Simulation summary

| Crystal | Space group | Functional | Result |
|---|---|---|---|
| Nd2CuGa3 | Imm2 | r2SCAN | volume of the unit cell (Z = 2) 263.6 Å³ |
| BiInO3 | Pcca | HSE06 | unit-cell volume 317.0 Å³; number of atoms in the cell 20 |
| Mn2Al3In | Fmmm | r2SCAN | unit cell volume 426.2 Å³; number of formula units Z 4 |
| TiMoSi4 | #12 | r2SCAN | volume of the conventional unit cell 339.7 Å³; number of atoms in the cell 24 |